[r2SCAN+rVV10 shifted to the HSE06 gap] C15H17N3O5 [P2_1, monoclinic]: n(0) = 1.67, electronic part of the relative permittivity (ε_el) = 2.79, refractive index at 589 nm = 1.70, birefringence in the long-wavelength limit = 0.252, birefringence at 589 nm = 0.275, V_d = 37
[r2SCAN+rVV10] CaLa2Sb2 (calcium lanthanum antimonide) [I4/mmm, tetragonal]: ΔH_f = -1.1 eV/atom
[r2SCAN meta-GGA] Sr8Mo8O23 (strontium molybdenum oxide) [I4/mmm, tetragonal]: ΔH_f = -2.6 eV/atom
[r2SCAN+U] Ba3Fe2HfO8 [P-3m1]: electric field gradient V_zz at Fe = -9.62 ×10²¹ V/m², electric field gradient asymmetry η at the iron nucleus = 0.00, electric field gradient V_zz at Hf = -8.36 ×10²¹ V/m², electric field gradient asymmetry η at the hafnium nucleus = 0.00, Hf quadrupolar coupling constant C_Q (absolute value) = 681 MHz, position of the highest-frequency peak in the hafnium NQR spectrum = 146 MHz
[rVV10] Ti2W3S4Se6 [P3m1, trigonal]: DOS near E_F (about ±0.4 eV) = 0.452 states/eV per atom, shear modulus (VRH average) = 27.94 GPa, E_Hill = 69.46 GPa, elastic constant C11 = 134.1 GPa, elastic constant C12 = 17.91 GPa, elastic constant C13 = 22.63 GPa
[r2SCAN+rVV10] C6H20N6O8Pt [P-1, triclinic]: average volume of platinum atoms by Bader partitioning = 20.1 Å3, average volume of carbon atoms by Bader partitioning = 9.3 Å3, average volume of oxygen atoms by Bader partitioning = 16.0 Å3, average volume of nitrogen atoms by Bader partitioning = 10.2 Å3, average volume of hydrogen atoms by Bader partitioning = 4.7 Å3
[r2SCAN meta-GGA] CaCuAgIn intermetallic [F-43m, cubic]: G = 15.8 GPa, Young modulus = 43.9 GPa, ν = 0.39, density = 6.78 g/cm³, bulk modulus (K) = 64.9 GPa, universal elastic anisotropy (A_U) = 0.03
[DD-RSH-CAM] cubic diamond (C), fluorine at an interstitial site: trap level E_t − E_v (1+/0) = 3.80 eV, trap depth E_c − E_t (1+/0) = 1.77 eV
[r2SCAN meta-GGA] YbMnRhGe2 (ytterbium manganese rhodium germanide) [I-4m2, tetragonal]: closest Mn–Ge contact distance = 2.48 Å, closest Rh–Ge contact distance = 2.48 Å, closest Yb–Ge contact distance = 3.11 Å
[r2SCAN+U] ScIn2VO6 (scandium indium vanadium oxide) [R3, rhombohedral]: mean net atomic charge of Sc from Bader analysis = 2.11 e, mean net atomic charge of In from Bader analysis = 1.94 e, mean net atomic charge of V from Bader analysis = 1.97 e, mean net atomic charge of O from Bader analysis = -1.33 e
[PET-OMAD-S (machine-learned potential)] Hf2Ge (hafnium germanide) [I4/mcm, tetragonal] (remark: without LO-TO splitting): maximum zone-center phonon frequency (no LO-TO splitting) = 226 cm^-1
[r2SCAN meta-GGA] Ca2MgPd2 intermetallic [Immm, orthorhombic]: G = 26 GPa, Young modulus = 68 GPa
[HSE06 hybrid DFT] BaMnSe2 [P21/c]: computed min. direct gap = 3.03 eV
[r2SCANh, of the electrons alone, at long wavelengths] Tl3TaO4 (thallium tantalum oxide) [Imm2, orthorhombic]: birefringence = 0.031, optical refractive index = 2.106
[r2SCAN meta-GGA] PdAg4Au4 [I4/mmm]: Re(ε) at 633 nm = -11, ε_2 at 633 nm = 8.1
[r2SCAN meta-GGA] Ti3MnIr2 intermetallic [P4/mmm, tetragonal]: interband ε_2 at 3 eV = 23, interband ε_2 at 5 eV = 15
[r2SCAN meta-GGA] Ca4GaSn3 intermetallic [Pmm2, orthorhombic]: mean net atomic charge of Ca from Bader analysis = 1.36 e, mean net atomic charge of Ga from Bader analysis = -1.25 e, mean net atomic charge of Sn from Bader analysis = -1.40 e
[HSE12] Hf3CuC (hafnium copper carbide) [Cmcm, orthorhombic], (1 1 0) surface, 12.6 Å film (remark: doubtful: it includes the strain energy of another functional's geometry): surface energy σ = 2.5 J/m2
[DFT (PBEsol)] RhRuAl2 intermetallic [Fm-3m, cubic]: mean atomic volume = 13 Å3/atom
[r2SCAN+rVV10 shifted to the HSE06 gap] FrK4H5 (francium potassium hydride) [C2/m, monoclinic]: n(0) = 1.65, electronic part of the relative permittivity (ε_el) = 2.73, refractive index at 589 nm = 1.70, birefringence in the long-wavelength limit = 0.005, birefringence at 589 nm = 0.007, V_d = 16
[r2SCAN and r2SCAN+rVV10] BaSrMgBi2 intermetallic [Cmc2_1, orthorhombic] (remark: signs depend on the cell's orientation): electro-optical coefficient r23 = -2.08 pm/V, electro-optical coefficient r33 = 2.05 pm/V, electro-optical coefficient r42 = -1.34 pm/V, electro-optical coefficient r13 = -1.14 pm/V, electro-optical coefficient r51 = -0.06 pm/V
[r2SCAN+rVV10] C13H17NO4S [P21]: electron effective mass m* = 25.00 m_0
[r2SCAN meta-GGA] SrAuGe [P-6m2]: mean atomic volume = 25 Å3/atom
[DFT (PBEsol)] Ga3B2Bi5 [I-4m2]: mean atomic volume = 27 Å3/atom
[r2SCAN meta-GGA] SiO2 [Pna2_1, orthorhombic]: electric field gradient V_zz at Si = -0.27 ×10²¹ V/m², electric field gradient asymmetry η at the silicon nucleus = 0.17
[r2SCAN meta-GGA] Eu6OsO12 [R-3]: DOS at E_F with SOC = 0.53 per eV per atom
[r2SCAN meta-GGA] La3Ga2Al9 [Immm]: electric field gradient V_zz at Ga = 4.03 ×10²¹ V/m², electric field gradient asymmetry η at the gallium nucleus = 0.59, Ga quadrupolar coupling constant C_Q (absolute value) = 16.7 MHz, position of the highest-frequency peak in the gallium NQR spectrum = 8.82 MHz
[r2SCAN meta-GGA] Pd6Cu2In intermetallic [C2/m, monoclinic]: bare plasma frequency ω_pl = 4.08 eV, root mean square (RMS) electron velocity on the Fermi surface = 3.98 ×10⁵ m/s, resistivity–mean free path product (ρλ) = 14.8 ×10⁻¹⁶ Ω m², minimum plasma frequency = 3.69 eV, maximum Drude plasma frequency = 4.61 eV, figure of merit ρλ along the optimal transport axis = 12.9 ×10⁻¹⁶ Ω m²
[r2SCAN+rVV10 with HSE06 band edges] BiInS3 [P21/m], interstitial Bi, in the growth that favours it most (remark: further charges may be stable): formation energy E_f of the defect with charge +3 for a Fermi level at the top of the valence band = -2.96 eV
[r2SCAN meta-GGA] Pd5GaAl2 intermetallic [Pbam, orthorhombic]: Pd 4d PDOS at E_F (states/eV/Pd atom) = 0.29, Ga 4s PDOS at E_F (states/eV/Ga atom) = 0.073, Ga 4p PDOS at E_F (states/eV/Ga atom) = 0.22, Al 3p PDOS at E_F (states/eV/Al atom) = 0.46
[r2SCAN shifted to the HSE06 gap with spin–orbit coupling] Na2AuBi intermetallic [Cmcm, orthorhombic]: computed absorption edge offset above E_g = 0.02 eV, direct absorption onset at α = 10 μm⁻¹ = 0.73 eV, direct contribution to the absorption coefficient at 589 nm = 47 per μm, limiting efficiency of a 0.5-micrometre-thick solar cell based on the direct absorption spectrum = 9.4 %
[r2SCAN+rVV10] La3CuGaSe7 (lanthanum copper gallium selenide) [P6_3, hexagonal]: bare plasma frequency ω_pl = 1.35 eV, root mean square (RMS) electron velocity on the Fermi surface = 1.93 ×10⁵ m/s, resistivity–mean free path product (ρλ) = 57.1 ×10⁻¹⁶ Ω m², minimum plasma frequency = 1.26 eV, maximum Drude plasma frequency = 1.51 eV, figure of merit ρλ along the optimal transport axis = 48.8 ×10⁻¹⁶ Ω m²